Simulation summary

[r²SCAN+rVV10] C3H3N5O4 [P21/c, no. 14]: electrons per atom (filled shells, C 2p) = 2.4, band centre from the valence band top (filled shells, C 2p) = -4.86 eV, electrons per atom (filled shells, H 1s) = 0.7, band centre from the valence band top (filled shells, H 1s) = -5.64 eV, electrons per atom (filled shells, O 2p) = 4.4, band centre from the valence band top (filled shells, O 2p) = -2.75 eV